- alpha-W2ZrO8: r2SCAN net magnetic moment 0.00 μB/formula unit
- CoFe3S6 in R-3: r2SCAN (remark: another spin order may be lower) net magnetic moment 3.07 μB/formula unit
- Zr5Co3C in P4/mmm: r2SCAN (remark: the magnetic order is undecided) net magnetic moment 0.00 μB/formula unit
- VMgCaF6 in P-31c: r2SCAN+U net magnetic moment 3.00 μB/formula unit
- olivine NiLiPO4: BEEF-vdW (remark: in its own antiferromagnetic order) net magnetic moment 0.00 μB/formula unit
- CoLiO2 in P4/mmm: PBE (remark: another spin order may be lower) net magnetic moment 2.57 μB/formula unit
- Ni6GeSi in P4/mmm: r2SCAN net magnetic moment 0.00 μB/formula unit
- RuMoB in P-62m: r2SCAN net magnetic moment 0.40 μB/formula unit
- ZnCoEr in Imma: r2SCAN (remark: doubtful: it relaxed to a cell whose proportions differ from the given one's by over 8%; another spin order may be lower) net magnetic moment 4.24 μB/formula unit
- MoTaB4 in P6/mmm: r2SCAN net magnetic moment 0.00 μB/formula unit
- RuCo in R-3m: PW91 (remark: not the ground state; doubtful) net magnetic moment 0.87 μB/formula unit
- MnNi2O3 in P-3m1: r2SCAN+U net magnetic moment 0.00 μB/formula unit
- Co4Fe3Si in R-3m: r2SCAN net magnetic moment 15.67 μB/formula unit
- PdLi2C2 in P-3m1: r2SCAN net magnetic moment 0.00 μB/formula unit
- RuCa2O4 in P21/c: r2SCAN net magnetic moment 2.00 μB/formula unit
- Ta7GeTe2 in Pmma: PBE net magnetic moment 0.00 μB/formula unit
- Al2Ba2Se5 in Pbca: r2SCAN+rVV10 net magnetic moment 0.00 μB/formula unit
- AgCuCr2SbS6 in C2: M05-2X (remark: another spin order may be lower) net magnetic moment 5.00 μB/formula unit
- ZnCd3Hf11Mg6CsB30 in P31m: r2SCAN net magnetic moment 0.00 μB/formula unit
- CrMoO4 in I41md: r2SCAN+U net magnetic moment 4.00 μB/formula unit
- Hf2MoIr in Fm-3m: r2SCAN (remark: the magnetic order is undecided) net magnetic moment 0.2 μB/formula unit
- TlVS2O8 in C2/m: HSE06 (remark: other calculations of this phase find no net moment) net magnetic moment 2.00 μB/formula unit
- PbSi17O36 in I-4: r2SCAN net magnetic moment 0.00 μB/formula unit
- SrFe3(P2O7)2 in P21/c: r2SCAN+U net magnetic moment 0.00 μB/formula unit